DFT results

[r2SCAN+rVV10] barium platinum silver nitride (Ba2PtAgN) (P4/mmm): bulk modulus B = 64 GPa
[PBEsol] Nb5Mn intermetallic (Cmmm): frequency of the lowest Γ-point optical mode (negative values denote imaginary frequencies) = 127.8 1/cm
[r2SCAN] La3Ni7Ga2 intermetallic (R-3m): bare Drude plasma energy = 2.71 eV, lowest of the three principal unscreened plasma energies = 2.40 eV, lowest plasmon excitation energy = 12.47 eV, plasmonic quality factor −ε1/ε2 at 633 nm = 0.10, solar energy absorption of an opaque layer = 40 %, T_lum (film thickness 10 nm) = 22 %
[r2SCAN] ZnS (P3m1): lattice parameter a = 3.808 Å, cell parameter along the c axis = 24.94 Å, mass density = 4.133 g/cc, average nearest-neighbor distance = 2.333 Å [lab value: ZnS (phase not stated): density = 4.09 g/cm³ (Irtran 2)]
[r2SCAN] Fe2RuIr6 intermetallic (P-1): Fermi-level density of states g(EF) in the presence of SOC = 0.97 per eV per atom, cohesion energy calculated with SO coupling = 6.01 eV per atom
[r2SCAN+U] V2O3 (P-1): maximum sphere-projected spin moment = 1.52 μ_B [lab value: V2O3 (phase not stated): ordered moment = 1.2 μB (for V, antiferromagnetic phase)]
[r2SCAN] LaGa2Al2 (I4/mmm): superconducting Tc (mu* = 0.10) = 1.9 K, superconducting Tc (mu* = 0.16) = 0.57 K
[r2SCAN] Au2GaSn8 intermetallic (C2/m): average Bader charge of Au = -0.95 e, average Bader charge of Ga = -0.16 e, average Bader charge of Sn = 0.26 e
[r2SCAN] ruthenium iridium gallium silicide (RuIrGaSi) (F-43m): bulk modulus B = 262 GPa
[PBEsol] cobalt vanadium rhodium selenide (CoVRhSe4) (Cm): ΔEf = -0.51 eV per atom
[r2SCAN] Zr2Zn16In intermetallic (R3m): DOS(EF) = 0.22 per eV per atom
[r2SCAN] rhodium tin arsenide (Rh2SnAs) (P21/m): C11 = 289 GPa, C12 = 123 GPa, C13 = 117 GPa, C22 = 213 GPa, C23 = 116 GPa, C33 = 202 GPa